Calculated properties

compound & symmetry & theory & calculated energy gap minus the level depth of the self-trapped hole polaron [eV] \\
\hline
CaB₂N₂H₁₀ & C2, No. 5 & derived from HSE06, and from the study of self-trapping (r2SCAN+rVV10, with the carrier's self-interaction removed) & 2.99 \\